Simulation summary

1. Sc5IrPd4 (No. 123): DFT (r2SCAN) DOS at EF 0.56 per eV per atom